First-principles data

Crystal  Symmetry  System  Functional  Remark  (+/2+) level relative to the valence band maximum [eV]  (+/2+) level's depth below the conduction band minimum [eV]  (2−/+) level relative to the valence band maximum [eV]  (2−/+) level's depth below the conduction band minimum [eV]  (4−/2−) level relative to the valence band maximum [eV]  (4−/2−) level's depth below the conduction band minimum [eV]
hexagonal La2O3  P-3m1, No. 164  Ag incorporated on the La sublattice  DD-RSH-CAM  further charges may be stable  1.91  4.39  2.13  4.16  5.69  0.61